Simulation summary

Within r2SCAN+rVV10, BaSr3S4 (P4/mmm) (at 300 K) is found to have a cubic forces at classical thermal displacements percent of harmonic of 18, a four phonon percent of heat carrying phonons scattering of 7 and a tunnelling percent of conductivity of 2.

tetragonal cesium manganese fluoride Cs2MnF4 (I4/mmm) (evaluated at temperature T = 300 K) was studied in r2SCAN+U, where its cubic forces at classical thermal displacements percent of harmonic equals 29, its four phonon percent of heat carrying phonons scattering equals 11 and its tunnelling percent of conductivity equals 11.

rhombohedral strontium europium rhodium oxide Sr3EuRhO6 (R-3c) (evaluated at temperature T = 600 K) was studied in DFT (r2SCAN), where its cubic forces at classical thermal displacements percent of harmonic equals 21, its four phonon percent of heat carrying phonons scattering equals 9 and its tunnelling percent of conductivity equals 21.

monoclinic Pt3Si (evaluated at temperature T = 300 K) was studied in DFT (r2SCAN), where its cubic forces at classical thermal displacements percent of harmonic equals 20, its four phonon percent of heat carrying phonons scattering equals 7 and its tunnelling percent of conductivity equals 7.